LaIn2BiTe4 (P2/m)
functional: N12
unit cell volume: 280.6 Å³
number of formula units Z: 1